Computed values

| Formula | Symmetry | Method | Unit cell volume [Å³] | Number of formula units Z | Volume per atom [Å³] |
|---|---|---|---|---|---|
| Ba1 Ca4 K1 Nb8 O24 Sr2 | Pmmm, no. 47 | r2SCAN meta-GGA | 510.0 | 1 | 12.75 |